C6H6B2O4F2 (P-1, no. 2); r2SCAN+rVV10; unit cell volume (20 atoms) 176.6 Å³; volume per atom 8.830 Å³